Calculated properties

[DFT (r2SCAN)] Ba2ZnIn2 in C2/m: In 5p orbital occupancy per atom = 3.0, occupied In 5p band center relative to the Fermi level = -1.42 eV
[DFT (r2SCAN)] LaIn₂ in P6/mmm: In 5p orbital occupancy per atom = 2.0, occupied In 5p band center relative to the Fermi level = -2.44 eV